At the DFT (r2SCAN) level, MgPt4Cu3 [Pmma] shows an interband ε2 averaged over 800–2500 nm of 41.

At the DFT (r2SCAN) level, Sc5AuZn4 [P4/mmm] shows an interband ε2 averaged over 800–2500 nm of 18.

According to DFT (r2SCAN), CaCu4Al8 [I4/mmm] has an interband ε2 averaged over 800–2500 nm of 53.

At the DFT (r2SCAN) level, La2GaGe [Amm2] shows an interband ε2 averaged over 800–2500 nm of 17.

According to DFT (r2SCAN), LaIrC2 [Amm2] has an interband ε2 averaged over 800–2500 nm of 4.4.

According to DFT (r2SCAN), V3W2Si3 [Ibam] has an interband ε2 averaged over 800–2500 nm of 50.

At the r²SCAN+rVV10 level, Sr2PdAu3Sb4 [P-4m2] shows an interband ε2 averaged over 800–2500 nm of 28.

At the DFT (r2SCAN) level, La2RhPt3Sb4 [P-4m2] shows an interband ε2 averaged over 800–2500 nm of 30.

At the DFT (r2SCAN) level, VMo6 [R-3m] shows an interband ε2 averaged over 800–2500 nm of 29.